First-principles data

[r²SCAN] Ca2Ni7P4 (Pmn2_1): reflectance at 450 nm = 39 %, reflectance at 550 nm = 50 %, reflectance at 633 nm = 55 %, reflectance at 650 nm = 55 %